Computed values

ordered BiSbTe1.5Se1.5 in R3m, rhombohedral, holes by r2SCAN with spin–orbit coupling (remark: The undoped crystal's own electrons and holes change the coefficient by 10 μV/K or more up to 10¹⁹ per cm³ at 300 K, up to 10²⁰ at 600 K and up to 10²⁰ at 900 K, and the second set's often at heavier doping and lower temperature too. Those values hang on the gap, and on giving electrons and holes the same relaxation time. r2SCAN usually makes a gap too narrow. HSE06 gives these bands a gap of 0.06 eV) -> S (600 K, doping 1e+20 cm⁻³) 199 uV/K
SrPdPtAs2 in P21/c by r2SCAN+rVV10 -> bulk modulus K 104 GPa
C8H7N3O4 in P-1 by r2SCAN+rVV10 -> first-neighbor distance r(H–O) 1.02 Å, first-neighbor distance r(H–N) 1.03 Å, first-neighbor distance r(C–H) 1.08 Å, first-neighbor distance r(C–O) 1.22 Å, first-neighbor distance r(C–N) 1.32 Å
AgI in F-43m by HSE06+D3 -> high-frequency dielectric constant 4.48 [lab value: electronic permittivity = 4.72 (zinc blende)]
Be2SeS in I-42d, Se on S's site, in the growth that favours it most by r2SCAN with HSE06 band edges -> formation energy ΔE_f with the Fermi level at the center of the bandgap 0.03 eV
MgSi4C4O in R3m, (0001) surface by r2SCAN+rVV10 (remark: may be polar) -> specific surface energy 2.73 J/m^2
La6CoPd2 intermetallic in P21/c, monoclinic by r2SCAN meta-GGA -> density of states at the Fermi level 1.03 per eV per atom
rock-salt LuBi in Fm-3m, cubic by r2SCAN+rVV10 -> G-modulus 41.3 GPa, modulus of elasticity in tension 102 GPa, lateral contraction ratio ν 0.23, D_calc 10.9 g/cc, bulk modulus (K) 63.4 GPa, A^U 0.94